Calculated properties

r²SCAN run on Ba2SnPb3O6 (P1) finished: mean electronic relative permittivity = 5.105, long-wavelength refractive index (mean over directions) = 2.259